crystal  space group  method  remark  result
BaSiP2  I-42d  HSE06  -  unit cell volume (Z = 4) 392.8 Å³
Zr-Ga-Cd compound Zr5GaCd2  I4/mcm, No. 140  PET-OMat-S (machine-learned potential)  -  unit cell volume 694.0 Å³; number of formula units Z 4; volume per atom 21.69 Å³
Ti-Mo-Cr compound TiMo2Cr  P4/mmm, No. 123  r²SCAN  -  volume of the unit cell 58.36 Å³; number of atoms in the cell 4
SnGeBrF3  P21  r2SCAN+rVV10  -  unit cell volume (12 atoms) 250.1 Å³
Cu2GeMgS2Te2  Fmm2, No. 42  r²SCAN  -  cell volume V (32 atoms) 748.8 Å³
lithium niobium selenide (LiNb2Se4)  P-3m1, No. 164  r2SCAN+rVV10  -  cell volume 137.9 Å³; number of formula units Z 1
yttrium palladium silicide (Y2PdSi3)  P6/mmm, No. 191  GGA-PBE  -  unit cell volume 234.6 Å³; number of formula units Z 2
MgHfF6  Fm-3m  r²SCAN  -  volume of the unit cell 503.0 Å³; number of atoms in the cell 32
Ca2ClP  P3m1, No. 156  LDA  -  volume of the unit cell (Z = 1) 107.9 Å³
N2Sc3Si  P63/mmc, No. 194  r²SCAN  -  unit-cell volume 165.5 Å³; number of formula units Z 2
COTi2  I41/amd, No. 141  r²SCAN  -  unit cell volume 159.4 Å³; number of atoms in the cell 16; volume per atom 9.960 Å³
lutetium zirconium germanide (LuZrGe)  P4/nmm, No. 129  PET-OMAD-S (machine-learned potential)  -  unit cell volume 128.3 Å³; number of atoms in the cell 6
Pt-Ni-Al compound PtNiAl2  P4/mmm, No. 123  MS-PBEl  -  unit cell volume 52.44 Å³; number of atoms in the cell 4
Fe-Pt-Ni compound Fe9Pt2Ni  P4/mmm, No. 123  EAM (force field)  doubtful: it relaxed to a cell whose proportions differ from the given one's by over 8%  volume of the unit cell (Z = 1) 138.6 Å³
Se2SnTe2Zr  P-3m1, No. 164  r2SCAN+rVV10  -  cell volume 171.0 Å³; number of atoms in the cell 6; volume per atom 28.50 Å³
iron palladium  P63/mmc, No. 194  PET-OMat-S (machine-learned potential)  -  unit cell volume 55.45 Å³; number of atoms in the cell 4
YScSi2O7  C2  PBE+D3(BJ)-ATM  -  cell volume V (Z = 2) 269.4 Å³
TaNbTe  P4mm  rVV10  -  unit-cell volume 134.6 Å³; number of formula units Z 2; volume per atom 22.43 Å³
InGa3Sb4  I-42m  mBEEF  -  cell volume V 486.4 Å³; number of atoms in the cell 16; volume per atom 30.40 Å³
Cd3MgSeTe3  Pmm2, No. 25  MS-PBEl  -  unit-cell volume 267.5 Å³; number of formula units Z 1; volume per atom 33.43 Å³
Ag-Cu-Al-Sn compound AgCu5AlSn  R3m, No. 160  PET-OMat-S (machine-learned potential)  -  cell volume (hexagonal axes) 347.7 Å³; number of formula units Z 3
zirconium aluminum carbide (Zr6AlC)  R-3, No. 148  mBEEF  -  volume of the conventional unit cell (hexagonal axes) 484.2 Å³; number of formula units Z 3
ordered Ga0.5Al0.5N  C2/m, No. 12  r²SCAN  -  unit cell volume (16 atoms) 167.0 Å³
Mg-Ni-Ag compound Mg6NiAg5  Immm, No. 71  r²SCAN  -  volume of the conventional unit cell (Z = 2) 415.7 Å³